Q: What does r²SCAN give for K$_3$Bi$_2$(PO$_4$)$_3$ [No. 15]?
A: The volume of the unit cell (Z = 4) is 1138 Å³.

Q: What does r2SCANh give for BiCu$_{23}$GaAs$_7$S$_{32}$ [No. 8]?
A: The unit cell volume is 2358 Å³ and the number of formula units Z is 2.

Q: What does r²SCAN give for Y$_2$SeOF$_2$ [No. 99]?
A: The unit-cell volume (6 atoms) is 95.97 Å³.

Task: estimate the GGA-PBEsol result for HfZrC$_2$ [No. 194].
Answer: cell volume 99.74 Å³ and number of atoms in the cell 8

Q: What does vdW-DF3-opt2 give for 2H-BaNiO3?
A: The unit cell volume (10 atoms) is 132.3 Å³.

Task: estimate the HSE result for Ti$_3$NbZn$_2$ [No. 123].
Answer: conventional cell volume (Z = 1) 97.52 Å³ and volume per atom 16.25 Å³

Task: estimate the r2SCAN+U+rVV10 result for FeVSbO6 [P42nm].
Answer: volume of the conventional unit cell 190.3 Å³, number of formula units Z 2 and volume per atom 10.57 Å³

Q: What does LDA give for perovskite KMgF$_3$?
A: The unit-cell volume (Z = 1) is 59.70 Å³.

Task: estimate the GGA-PBEsol result for Mg$_6$In$_2$N [No. 225].
Answer: conventional cell volume 684.1 Å³, number of formula units Z 4 and volume per atom 19.00 Å³

Q: What does HSE give for BiBAsO$_3$(BO$_3$) [No. 146]?
A: The volume of the conventional unit cell (hexagonal axes) is 414.9 Å³ and the number of formula units Z is 3.

Task: estimate the SevenNet-l3i5 (machine-learned potential) result for Cu2MgSnS2Se2 [C2].
Answer: volume of the conventional unit cell (Z = 2) 366.2 Å³

Task: estimate the r2SCAN+rVV10 result for InSe [No. 164].
Answer: cell volume (4 atoms) 117.6 Å³ and volume per atom 29.41 Å³

Q: What does r²SCAN give for CsSc$_3$In$_2$Se$_6$ [No. 2]?
A: The unit cell volume (12 atoms) is 351.2 Å³.

Task: estimate the r2SCAN+rVV10 result for LiTlBr$_4$ [No. 14].
Answer: cell volume (Z = 4) 707.8 Å³

Q: What does HSE give for CaSe [Pm-3m]?
A: The conventional cell volume is 48.10 Å³ and the number of atoms in the cell is 2.

Q: What does r²SCAN give for Ba$_4$O$_3$F [No. 221]?
A: The volume of the conventional unit cell (Z = 1) is 168.9 Å³.